| crystal | symmetry | functional | result |
|---|---|---|---|
| Ac₃AsSe₂ | Immm | r²SCAN+rVV10 | unit cell volume (Z = 2) 381.5 Å³ |
| wurtzite SiGe | - | mBEEF | unit cell volume 84.08 Å³; number of formula units Z 2; volume per atom 21.02 Å³ |
| Pb3SnS4 | P4/mmm | vdW-DF | unit cell volume 229.0 Å³; number of formula units Z 1 |
| TeSe | P6₃mc | PBEsol | unit cell volume 170.0 Å³; number of atoms in the cell 4; volume per atom 42.49 Å³ |